Simulation summary

Task: estimate the r2SCAN result for CaCu2F9 (space group No. 150).
Answer: conduction-band density-of-states effective mass 20 m_e, effective DOS N_c (T = 300 K) 2.3e+21 cm⁻³, ΔE to next CB (same spin) 0.86 eV, effective mass (holes) 21 m_e, hole density-of-states effective mass 16 m_e and effective valence band density of states (300 K) 1.6e+21 cm⁻³

Task: estimate the r²SCAN+rVV10 result for BaSiSe3 (space group No. 12).
Answer: conduction-band density-of-states effective mass 2.3 m_e, effective DOS N_c (T = 300 K) 8.7e+19 cm⁻³, energy offset of the second conduction band from the first 0.10 eV, effective mass (holes) 1.2 m_e, hole density-of-states effective mass 3.0 m_e and effective valence band density of states (300 K) 1.3e+20 cm⁻³

Task: estimate the r²SCAN+rVV10 result for C22H14Br2F4N6O2Zn (space group No. 5).
Answer: conduction-band density-of-states effective mass 8.7 m_e, effective DOS N_c (T = 300 K) 6.5e+20 cm⁻³, energy offset of the second conduction band from the first 0.06 eV, effective mass (holes) 13 m_e, hole density-of-states effective mass 12 m_e and effective valence band density of states (300 K) 1.1e+21 cm⁻³

Q: What does r²SCAN+rVV10 give for Mg3Ga2Br8 (space group C2/m)?
A: The conduction-band density-of-states effective mass is 0.67 m_e, the effective DOS N_c (T = 300 K) is 1.4e+19 cm⁻³, the energy offset of the second conduction band from the first is 0.35 eV, the effective mass (holes) is 1.1 m_e, the hole density-of-states effective mass is 1.8 m_e and the effective valence band density of states (300 K) is 6.3e+19 cm⁻³.

Task: estimate the r2SCAN result for Rb2K2Sb2O5 (space group No. 8).
Answer: conduction-band density-of-states effective mass 3.7 m_e, effective DOS N_c (T = 300 K) 1.8e+20 cm⁻³, energy offset of the second conduction band from the first 0.18 eV, effective mass (holes) 7.2 m_e, hole density-of-states effective mass 7.4 m_e and effective valence band density of states (300 K) 5e+20 cm⁻³

Task: estimate the r2SCAN result for Ba2(O2)F6 (space group No. 2).
Answer: conduction-band density-of-states effective mass 15 m_e, effective DOS N_c (T = 300 K) 1.5e+21 cm⁻³, ΔE to next CB (same spin) 0.15 eV, effective mass (holes) 7.1 m_e, hole density-of-states effective mass 13 m_e and effective valence band density of states (300 K) 1.2e+21 cm⁻³

Task: estimate the r2SCAN result for Pd3V2S8 (space group No. 55).
Answer: conduction-band density-of-states effective mass 2.4 m_e, effective DOS N_c (T = 300 K) 9.3e+19 cm⁻³, energy offset of the second conduction band from the first 0.00 eV, effective mass (holes) 1.4 m_e, hole density-of-states effective mass 2.7 m_e and effective valence band density of states (300 K) 1.1e+20 cm⁻³

Q: What does r²SCAN+U give for Na4Co3PaO8 (space group No. 12)?
A: The conduction-band density-of-states effective mass is 13 m_e, the effective DOS N_c (T = 300 K) is 1.2e+21 cm⁻³, the ΔE to next CB (same spin) is 0.18 eV, the E_CBM(opposite spin) − E_CBM is 1.89 eV, the effective mass (holes) is 1.3 m_e and the hole density-of-states effective mass is 1.6 m_e.

Task: estimate the r²SCAN+rVV10 result for C8H18N12 (space group No. 2).
Answer: conduction-band density-of-states effective mass 21 m_e, effective DOS N_c (T = 300 K) 2.5e+21 cm⁻³, energy offset of the second conduction band from the first 0.25 eV, hole density-of-states effective mass 16 m_e, effective valence band density of states (300 K) 1.6e+21 cm⁻³ and ΔE(VB1–VB2) 0.08 eV

Q: What does r²SCAN+rVV10 give for Ba4Se3S (space group No. 65)?
A: The conduction-band density-of-states effective mass is 1.0 m_e, the effective DOS N_c (T = 300 K) is 2.5e+19 cm⁻³, the energy offset of the second conduction band from the first is 0.00 eV, the effective mass (holes) is 0.85 m_e, the hole density-of-states effective mass is 2.0 m_e and the effective valence band density of states (300 K) is 7.1e+19 cm⁻³.

Q: What does r2SCAN give for LiCuNp2O2Se2 (space group P-4m2)?
A: The conduction-band density-of-states effective mass is 3.3 m_e, the effective DOS N_c (T = 300 K) is 1.5e+20 cm⁻³, the ΔE to next CB (same spin) is 0.00 eV, the effective mass (holes) is 12 m_e, the hole density-of-states effective mass is 10 m_e and the effective valence band density of states (300 K) is 8.1e+20 cm⁻³.

Task: estimate the r2SCAN result for Ag3Sc3HfS8 (space group No. 12).
Answer: conduction-band density-of-states effective mass 0.98 m_e, effective DOS N_c (T = 300 K) 2.4e+19 cm⁻³, energy offset of the second conduction band from the first 0.04 eV, effective mass (holes) 0.79 m_e, hole density-of-states effective mass 0.89 m_e and effective valence band density of states (300 K) 2.1e+19 cm⁻³

Task: estimate the r2SCAN result for K3PmTm2O6 (space group No. 12).
Answer: conduction-band density-of-states effective mass 1.4 m_e, effective DOS N_c (T = 300 K) 4.1e+19 cm⁻³ and energy offset of the second conduction band from the first 0.75 eV

Q: What does r2SCAN give for Mg7Al22O40 (space group No. 8)?
A: The conduction-band density-of-states effective mass is 0.66 m_e, the effective DOS N_c (T = 300 K) is 1.4e+19 cm⁻³, the energy offset of the second conduction band from the first is 0.71 eV, the effective mass (holes) is 4.8 m_e, the hole density-of-states effective mass is 5.7 m_e and the effective valence band density of states (300 K) is 3.4e+20 cm⁻³.

Q: What does r²SCAN+rVV10 give for C22H24Cl2N2O4 (space group P-1)?
A: The conduction-band density-of-states effective mass is 20 m_e, the effective DOS N_c (T = 300 K) is 2.2e+21 cm⁻³, the energy offset of the second conduction band from the first is 0.39 eV, the hole density-of-states effective mass is 16 m_e, the effective valence band density of states (300 K) is 1.6e+21 cm⁻³ and the ΔE(VB1–VB2) is 0.70 eV.

Q: What does r²SCAN+U give for rutile-type cobalt(II) fluoride?
A: The conduction-band density-of-states effective mass is 23 m_e, the effective DOS N_c (T = 300 K) is 2.7e+21 cm⁻³, the ΔE to next CB (same spin) is 0.92 eV, the effective mass (holes) is 8.6 m_e, the hole density-of-states effective mass is 22 m_e and the effective valence band density of states (300 K) is 2.7e+21 cm⁻³.

Task: estimate the r²SCAN+U result for MgMnV(PO4)2F2 (space group No. 1).
Answer: conduction-band density-of-states effective mass 21 m_e, effective DOS N_c (T = 300 K) 2.5e+21 cm⁻³, ΔE to next CB (same spin) 0.08 eV, effective mass (holes) 4.4 m_e, hole density-of-states effective mass 6.4 m_e and effective valence band density of states (300 K) 4.1e+20 cm⁻³

Task: estimate the r2SCAN result for Mg3H5F (space group No. 10).
Answer: conduction-band density-of-states effective mass 0.81 m_e, effective DOS N_c (T = 300 K) 1.8e+19 cm⁻³, energy offset of the second conduction band from the first 0.16 eV, effective mass (holes) 2.2 m_e, hole density-of-states effective mass 5.0 m_e and effective valence band density of states (300 K) 2.8e+20 cm⁻³

Task: estimate the r2SCAN result for LaSb5O12 (space group No. 166).
Answer: conduction-band density-of-states effective mass 4.2 m_e, effective DOS N_c (T = 300 K) 2.2e+20 cm⁻³, energy offset of the second conduction band from the first 0.91 eV, effective mass (holes) 2.2 m_e, hole density-of-states effective mass 8.3 m_e and effective valence band density of states (300 K) 6e+20 cm⁻³

Task: estimate the r²SCAN+U result for Sr3LaCo4O12 (space group No. 6).
Answer: conduction-band density-of-states effective mass 13 m_e, effective DOS N_c (T = 300 K) 1.2e+21 cm⁻³, ΔE to next CB (same spin) 0.03 eV, effective mass (holes) 5.2 m_e, hole density-of-states effective mass 4.8 m_e and effective valence band density of states (300 K) 2.7e+20 cm⁻³

Task: estimate the r2SCAN result for BaAsF5 (space group No. 57).
Answer: conduction-band density-of-states effective mass 1.4 m_e, effective DOS N_c (T = 300 K) 4.4e+19 cm⁻³, energy offset of the second conduction band from the first 0.11 eV, effective mass (holes) 3.5 m_e, hole density-of-states effective mass 3.6 m_e and effective valence band density of states (300 K) 1.7e+20 cm⁻³

Q: What does r2SCAN give for 6H-perovskite Ba3MgRu2O9?
A: The conduction-band density-of-states effective mass is 7.9 m_e, the effective DOS N_c (T = 300 K) is 5.6e+20 cm⁻³, the ΔE to next CB (same spin) is 0.00 eV, the effective mass (holes) is 4.2 m_e, the hole density-of-states effective mass is 7.2 m_e and the effective valence band density of states (300 K) is 4.8e+20 cm⁻³.

Task: estimate the r²SCAN+rVV10 result for Cs2PrErSe4 (space group No. 10).
Answer: conduction-band density-of-states effective mass 0.92 m_e, effective DOS N_c (T = 300 K) 2.2e+19 cm⁻³, energy offset of the second conduction band from the first 0.00 eV, effective mass (holes) 0.75 m_e, hole density-of-states effective mass 1.4 m_e and effective valence band density of states (300 K) 4.1e+19 cm⁻³

Task: estimate the r2SCAN result for Li4PdGeO6 (space group No. 5).
Answer: conduction-band density-of-states effective mass 6.1 m_e, effective DOS N_c (T = 300 K) 3.8e+20 cm⁻³, energy offset of the second conduction band from the first 0.16 eV, effective mass (holes) 4.0 m_e, hole density-of-states effective mass 4.8 m_e and effective valence band density of states (300 K) 2.6e+20 cm⁻³